First-principles data

Compound	Space group	Case	Functional	Sommerfeld parameter γ [mJ/(mol K²)]
CaRuFeP2	I-4m2, tetragonal	at the lattice parameters of SrRuFeP2	PBEsol+DMFT	7.550
RhSn	P6_3/mmc, hexagonal	-	PBEsol+DMFT	1.804